DFT results

compound  symmetry  case  method  minimum optical phonon frequency ω_min at the Γ point (imaginary modes negative) [cm-1]
NbTi2SiC4  P3m1  -  HISS  103.3
Sc4S (scandium sulfide)  No. 166  pressurized to 0.5 GPa  r²SCAN  83.21
Sr-Pt-Li compound Sr2PtLi  No. 160  -  PBEsol  71.58
SrCaBiBr  R3m  -  PBEsol  52.09
CaSiSeO6  No. 149  -  SevenNet-0 (machine-learned potential)  178.3
Sr2Ir2AlSi  P4mm  -  r²SCAN  104.6
Pb3CdTe4 (lead cadmium telluride)  No. 166  -  r²SCAN+rVV10  39.24
Zn-Cu compound Zn3Cu  No. 47  -  PET-OMAD-S (machine-learned potential)  103.1
chalcopyrite CdGeAs2  I-42d  -  LDA  44.32
Mg-Y-Cu-Zn compound MgYCuZn  No. 216  -  HISS  95.78
Sc-Pt-Ni compound Sc3PtNi2  No. 123  -  MACE-MPA-0 (machine-learned potential)  75.08
TaNb2C3 (tantalum niobium carbide)  No. 187  -  PBEsol  40.20